We ran r2SCAN with HSE06 band edges on a potassium-site vacancy in cubic potassium hydride (space group Fm-3m) (remark: further charges may be stable) and found that its ε(+/−) − E_v is 2.22 eV and its E_c − ε(+/−) is 2.28 eV.
When cubic Nb6SbTe (space group Pm-3) is calculated with r²SCAN, the elastic shear modulus is 92.4 GPa, the elastic modulus (E) is 237 GPa, the Poisson ratio (ν) is 0.28, the density is 9.14 g/cc, the bulk modulus of elasticity is 181 GPa and the universal anisotropy index (5G_V/G_R + K_V/K_R − 6) is 0.18.
When monoclinic Ca2Ti2SnO8 (space group C2/m) is calculated with r²SCAN, the 11 component of the elastic stiffness tensor in Voigt notation is 189 GPa, the 12 component of the elastic stiffness tensor in Voigt notation is 60.2 GPa, the 13 component of the elastic stiffness tensor in Voigt notation is 94.1 GPa, the 22 component of the elastic stiffness tensor in Voigt notation is 226 GPa, the 23 component of the elastic stiffness tensor in Voigt notation is 122 GPa and the 33 component of the elastic stiffness tensor in Voigt notation is 246 GPa.
When a cadmium-site vacancy in tetragonal Ag2CdSiTe4 (space group I-42m) is calculated with r2SCAN+rVV10 with HSE06 band edges (remark: further charges may be stable), the number of unpaired electrons in the -1 charge state is 1 and the number of unpaired electrons in the -2 charge state is 0.00.
We ran r2SCAN+rVV10 on triclinic C12H13N3O (space group P-1) and found that its 44 component of the elastic stiffness tensor in Voigt notation is 5.7 GPa, its 55 component of the elastic stiffness tensor in Voigt notation is 8.5 GPa, its 66 component of the elastic stiffness tensor in Voigt notation is 8.2 GPa, its 14 component of the elastic stiffness tensor in Voigt notation is -2.5 GPa, its 15 component of the elastic stiffness tensor in Voigt notation is 4.3 GPa and its 16 component of the elastic stiffness tensor in Voigt notation is -2.4 GPa.
When monoclinic RbTlGeS3 (space group C2/m) is calculated with GW (G0W0@r2SCAN), the calculated band-gap energy is 3.3 eV.
When trigonal Bi2Mg4O9 (space group P-3c1) is calculated with r²SCAN, the r.m.s. amplitude of thermal vibration of Bi along the c-axis at T = 298 K is 0.056 Å, the 298 K rms displacement ⟨u_⊥c²⟩^(1/2) of bismuth atoms is 0.058 Å, the r.m.s. amplitude of thermal vibration of Mg along the c-axis at T = 298 K is 0.076 Å, the 298 K rms displacement ⟨u_⊥c²⟩^(1/2) of magnesium atoms is 0.070 Å, the r.m.s. amplitude of thermal vibration of O along the c-axis at T = 298 K is 0.077 Å and the 298 K rms displacement ⟨u_⊥c²⟩^(1/2) of oxygen atoms is 0.072 Å.
When Zn2In3Ga7 (space group P2/m) is calculated with r²SCAN, the n(Ga 4s) per atom summed over filled states is 1.2, the normalized first moment of the occupied Ga 4s projected density of states about E_F is -5.94 eV, the n(Ga 4p) per atom summed over filled states is 2.1 and the normalized first moment of the occupied Ga 4p projected density of states about E_F is -3.69 eV.